Simulation summary

1. LaAs2 in P21/m: AM05 unit cell volume 142.9 Å³, number of atoms in the cell 6
2. AlAs4Ga6P3 in Imm2: DFT (r2SCAN) conventional cell volume (Z = 2) 606.9 Å³